Computed values

* AlGa3P2N2 (Cmm2, #35): DFT-PBEsol lowest zone-center optical phonon frequency (negative if imaginary) 121.0 1/cm, orientation-averaged linear thermal expansion coefficient αL(300 K) 4.878 10⁻⁶/K, mode-averaged Grüneisen parameter at T = 300 K 0.797, isobaric heat capacity at 300 K 161.36 J/(mol K), standard entropy at 298.15 K 169.60 J/(mol K)
* PdSb2 (Pnnm), +1.2% uniaxial strain along [010]: PBEsol+DMFT Sommerfeld constant 3.279 mJ/(mol K²)
* Hf4C2SeS (P-6m2, #187): DFT-r2SCAN E_above_hull 2 meV/atom, crystal binding energy relative to isolated atoms 7.17 eV per atom, total density of states (TDOS) at EF 0.14 per eV per atom, unrenormalized Sommerfeld coefficient γ0 2.64 mJ/(mol K²), ρ_calc 11.48 g/cm^3, formation energy with SOC -1.393 eV per atom
* ZnRuNiTi (Pmmm, #47): DFT-r2SCAN E_above_hull 78 meV/atom, crystal binding energy relative to isolated atoms 4.74 eV per atom, total density of states (TDOS) at EF 0.19 per eV per atom, unrenormalized Sommerfeld coefficient γ0 1.84 mJ/(mol K²), ρ_calc 8.72 g/cm^3
* Sr2Pd4GeAs3 (P-4m2): DFT-r2SCAN E_above_hull 46 meV/atom, crystal binding energy relative to isolated atoms 4.05 eV per atom, total density of states (TDOS) at EF 0.55 per eV per atom, unrenormalized Sommerfeld coefficient γ0 13.1 mJ/(mol K²), ρ_calc 7.51 g/cm^3
* PtRh2MgB (P4/mmm, #123): PBEsol+DMFT Sommerfeld constant 10.705 mJ/(mol K²)
* TiGaSi (Cmcm): DFT-r2SCAN E_above_hull 26 meV/atom, crystal binding energy relative to isolated atoms 4.57 eV per atom, total density of states (TDOS) at EF 0.50 per eV per atom, unrenormalized Sommerfeld coefficient γ0 3.54 mJ/(mol K²), ρ_calc 5.40 g/cm^3
* FeBaSi (Cmcm, #63): r2SCAN+rVV10 E_above_hull 153 meV/atom, crystal binding energy relative to isolated atoms 4.23 eV per atom, total density of states (TDOS) at EF 0.61 per eV per atom, unrenormalized Sommerfeld coefficient γ0 4.32 mJ/(mol K²), ρ_calc 4.35 g/cm^3
* CaSr8Ba3 (P-31m, #162): DFT-r2SCAN E_above_hull 12 meV/atom, crystal binding energy relative to isolated atoms 1.88 eV per atom, total density of states (TDOS) at EF 1.09 per eV per atom, unrenormalized Sommerfeld coefficient γ0 30.7 mJ/(mol K²), ρ_calc 2.75 g/cm^3
* Al2Ir2CoMnTi2 (P-4m2, #115): DFT-r2SCAN E_above_hull 0.0 meV/atom, crystal binding energy relative to isolated atoms 5.68 eV per atom, total density of states (TDOS) at EF 0.36 per eV per atom, unrenormalized Sommerfeld coefficient γ0 6.80 mJ/(mol K²), ρ_calc 9.67 g/cm^3, formation energy with SOC -0.826 eV per atom
* Ni2TiLaGe2 (P-3m1, #164): DFT-r2SCAN E_above_hull 0.0 meV/atom, crystal binding energy relative to isolated atoms 5.06 eV per atom, total density of states (TDOS) at EF 0.60 per eV per atom, unrenormalized Sommerfeld coefficient γ0 8.52 mJ/(mol K²), ρ_calc 7.18 g/cm^3
* titanium aluminum hafnium oxide glass (Ti$_{0.42}$Al$_{0.29}$Hf$_{0.29}$O$_{1.855}$): r2SCAN+rVV10 (remark: a learned potential made the glass) vibrational entropy (300 K) 2.03 k_B per atom, vibrational zero-point energy 77.3 meV/atom
* NiFe6V5 (Immm, #71): DFT-r2SCAN E_above_hull 100 meV/atom, crystal binding energy relative to isolated atoms 4.71 eV per atom, total density of states (TDOS) at EF 0.90 per eV per atom, unrenormalized Sommerfeld coefficient γ0 25.4 mJ/(mol K²), ρ_calc 7.22 g/cm^3
* Au2Ti2C (R-3m, #166): PBEsol+DMFT Sommerfeld constant 4.215 mJ/(mol K²)
* Heusler AlCo2Nb, at 2 GPa: PBEsol+DMFT Sommerfeld constant 24.960 mJ/(mol K²)
* CuAlTeSe (I212121): r2SCAN+rVV10, harmonic upper edge divided by lower edge of the lowest-frequency gap in the r2SCAN phonon spectrum (set to 1 without a gap) 1.62, E_ZPE (r2SCAN) 32.1 meV/atom, DFT (r2SCAN) vibrational entropy at T = 298 K 141.2 J/(mol K)
* CaSr3P3 (P2_13, #198): r2SCAN+rVV10 E_above_hull 88 meV/atom, crystal binding energy relative to isolated atoms 3.90 eV per atom, total density of states (TDOS) at EF 0.90 per eV per atom, unrenormalized Sommerfeld coefficient γ0 14.91 mJ/(mol K²), ρ_calc 3.49 g/cm^3
* ZnLa10Si5 (Fmm2, #42): DFT-r2SCAN E_above_hull 9 meV/atom, crystal binding energy relative to isolated atoms 4.61 eV per atom, total density of states (TDOS) at EF 0.78 per eV per atom, unrenormalized Sommerfeld coefficient γ0 29.4 mJ/(mol K²), ρ_calc 5.81 g/cm^3
* Ag4Pt3 (C2/m, #12): DFT-r2SCAN E_above_hull 30 meV/atom, crystal binding energy relative to isolated atoms 4.12 eV per atom, total density of states (TDOS) at EF 0.41 per eV per atom, unrenormalized Sommerfeld coefficient γ0 6.79 mJ/(mol K²), ρ_calc 14.82 g/cm^3, formation energy with SOC -0.028 eV per atom
* Sc6Co2Cu (Immm): DFT-r2SCAN E_above_hull 53 meV/atom, crystal binding energy relative to isolated atoms 4.32 eV per atom, total density of states (TDOS) at EF 0.98 per eV per atom, unrenormalized Sommerfeld coefficient γ0 20.79 mJ/(mol K²), ρ_calc 4.37 g/cm^3
* IrMnLaGe2 (I-4m2, #119): DFT-r2SCAN E_above_hull 0.0 meV/atom, crystal binding energy relative to isolated atoms 5.18 eV per atom, total density of states (TDOS) at EF 0.40 per eV per atom, unrenormalized Sommerfeld coefficient γ0 4.70 mJ/(mol K²), ρ_calc 9.37 g/cm^3, formation energy with SOC -0.770 eV per atom
* Pt7Mg12Ba2 (P-6, #174): DFT-r2SCAN E_above_hull 2 meV/atom, crystal binding energy relative to isolated atoms 3.81 eV per atom, total density of states (TDOS) at EF 0.32 per eV per atom, unrenormalized Sommerfeld coefficient γ0 15.8 mJ/(mol K²), ρ_calc 7.42 g/cm^3, formation energy with SOC -0.707 eV per atom
* MoHfS3Te (P3m1, #156), biaxial ε∥ = -0.8%, (0001) plane: PBEsol+DMFT Sommerfeld constant 4.896 mJ/(mol K²)
* InBa2Se4 (P2_1/m, #11): r2SCAN+rVV10 E_above_hull 45 meV/atom, crystal binding energy relative to isolated atoms 4.18 eV per atom, total density of states (TDOS) at EF 0.07 per eV per atom, unrenormalized Sommerfeld coefficient γ0 1.19 mJ/(mol K²), ρ_calc 5.38 g/cm^3